r²SCAN predicts that Na₂Zn(PO₄)(OH) in P2₁/c (at T = 300 K) has a C_V per unit volume of 2.41 MJ/(m³ K).